Calculated properties

According to DFT-r2SCAN, Ti2CoTlO6 (P-31m, trigonal) has a volume of the conventional unit cell of 146.3 Å³ and a number of formula units Z of 1.
At the DFT-r2SCAN level, V2HfTa3C6 (P4mm, tetragonal) shows a unit-cell volume of 128.5 Å³ and a number of formula units Z of 1.